DFT results

Mo3WSi8 in P4/mmm, partner: SrTiO3(001) by a learned potential, on a structure that it relaxed and DFT didn't => work of adhesion to SrTiO3(001) by a learned potential, on a structure that it relaxed and DFT didn't 1.28 J/m², wetting ratio with SrTiO3(001) by a learned potential, on a structure that it relaxed and DFT didn't 0.24